According to r2SCAN+rVV10, rhombohedral CsTeCl₆ in R3̄m, #166 has a magnetic moment of 0.00 μ_B/atom.

At the r²SCAN level, orthorhombic KGe₂N₃ in Cmc2₁, #36 shows a magnetic moment of 0.00 μ_B/atom.

According to r2SCAN+rVV10, Tl2MnSnSe4 in I-42m has a magnetic moment of 0.00 μ_B/atom.

At the r2SCAN+rVV10 level, orthorhombic CsLiGd₂S₄ in Cmcm, #63 shows a magnetic moment of 0.00 μ_B/atom.

According to r2SCAN+U, monoclinic Fe₄(PO₄)₃ in C2/c, #15 has a magnetic moment of 0.00 μ_B/atom.

At the r²SCAN level, orthorhombic TiCoRhPt in Pmmm, #47 shows a magnetic moment of 0.41 μ_B/atom.

According to r²SCAN, hexagonal MoN₂ (molybdenum dinitride) in P6̄m2, #187 has a magnetic moment of 0.00 μ_B/atom.

According to r²SCAN, monoclinic Tl₂RuCl₂Br₄ in C2/m, #12 has a magnetic moment of 0.22 μ_B/atom.